First-principles data

r2SCAN run on orthorhombic Ti2Nb4Ge5 in Ibam, orthorhombic finished: unscreened plasma energy of free electrons = 2.57 eV, least unscreened plasma energy over polarisations = 2.02 eV, lowest plasmon = 19.41 eV, sunlight absorbed by an opaque piece = 46 %, daylight through a 10 nm film = 23 %, width of hyperbolic range = 0.00 eV
r2SCAN run on orthorhombic Ba4MgAu3 in Pmm2, orthorhombic finished: unscreened plasma energy of free electrons = 2.93 eV, least unscreened plasma energy over polarisations = 2.10 eV, lowest plasmon = 7.40 eV, plasmonic quality −ε1/ε2 at 633 nm = 0.84, sunlight absorbed by an opaque piece = 41 %, daylight through a 10 nm film = 54 %
r2SCAN run on monoclinic Mg2Ag5Al3 in C2/m, monoclinic finished: unscreened plasma energy of free electrons = 6.15 eV, least unscreened plasma energy over polarisations = 5.39 eV, lowest plasmon = 11.61 eV, plasmonic quality −ε1/ε2 at 633 nm = 0.52, sunlight absorbed by an opaque piece = 27 %, daylight through a 10 nm film = 18 %
r2SCAN run on monoclinic Ca8RhIn2 in C2/m, monoclinic finished: unscreened plasma energy of free electrons = 2.03 eV, least unscreened plasma energy over polarisations = 1.78 eV, lowest plasmon = 10.02 eV, plasmonic quality −ε1/ε2 at 633 nm = 0.42, sunlight absorbed by an opaque piece = 44 %, daylight through a 10 nm film = 36 %
r2SCAN run on monoclinic Cu3AuZn2 in C2/c, monoclinic finished: unscreened plasma energy of free electrons = 7.58 eV, least unscreened plasma energy over polarisations = 7.40 eV, lowest plasmon = 12.72 eV, plasmonic quality −ε1/ε2 at 633 nm = 2.0, sunlight absorbed by an opaque piece = 21 %, daylight through a 10 nm film = 42 %
r2SCAN run on tetragonal RuAl5 in I4/mcm, tetragonal finished: unscreened plasma energy of free electrons = 3.55 eV, lowest plasmon = 17.95 eV, sunlight absorbed by an opaque piece = 47 %, daylight through a 10 nm film = 22 %, width of hyperbolic range = 0.00 eV, mean interband ε2 from 800 to 2500 nm = 25
r2SCAN+rVV10 run on tetragonal La4YTe5 in I4/m, tetragonal finished: unscreened plasma energy of free electrons = 4.48 eV, least unscreened plasma energy over polarisations = 4.39 eV, lowest plasmon = 10.38 eV, plasmonic quality −ε1/ε2 at 633 nm = 0.08, sunlight absorbed by an opaque piece = 50 %, daylight through a 10 nm film = 73 %
r2SCAN run on tetragonal Ca2TiPt7P3 in I-4m2, tetragonal finished: unscreened plasma energy of free electrons = 2.56 eV, least unscreened plasma energy over polarisations = 1.75 eV, lowest plasmon = 14.44 eV, sunlight absorbed by an opaque piece = 46 %, daylight through a 10 nm film = 22 %, width of hyperbolic range = 0.00 eV
r2SCAN run on orthorhombic Y2ScIn in Imm2, orthorhombic finished: unscreened plasma energy of free electrons = 2.94 eV, least unscreened plasma energy over polarisations = 2.51 eV, lowest plasmon = 12.49 eV, sunlight absorbed by an opaque piece = 45 %, daylight through a 10 nm film = 26 %, width of hyperbolic range = 0.00 eV
r2SCAN run on tetragonal Mg4NiCu in P4/mcc, tetragonal finished: unscreened plasma energy of free electrons = 5.84 eV, least unscreened plasma energy over polarisations = 5.20 eV, lowest plasmon = 11.00 eV, plasmonic quality −ε1/ε2 at 633 nm = 0.92, sunlight absorbed by an opaque piece = 23 %, daylight through a 10 nm film = 25 %
r2SCAN run on orthorhombic LiLa2Ge4Si2 in Cmmm, orthorhombic finished: unscreened plasma energy of free electrons = 4.36 eV, least unscreened plasma energy over polarisations = 1.93 eV, lowest plasmon = 14.69 eV, plasmonic quality −ε1/ε2 at 633 nm = 0.32, sunlight absorbed by an opaque piece = 37 %, daylight through a 10 nm film = 30 %
r2SCAN run on tetragonal TiIr2Cu in P4/mmm, tetragonal finished: unscreened plasma energy of free electrons = 4.49 eV, least unscreened plasma energy over polarisations = 3.24 eV, lowest plasmon = 23.18 eV, sunlight absorbed by an opaque piece = 37 %, daylight through a 10 nm film = 8 %, width of hyperbolic range = 0.00 eV